SrCa₂ZnF₈ (space group P2/m, No. 10) / r2SCAN shifted to the HSE06 gap / 589 nm refractive index along an indicatrix axis inclined at 32° to a 1.48 / n_b(589 nm) 1.49 / n at 589 nm along the indicatrix axis 37° from the crystallographic c axis 1.49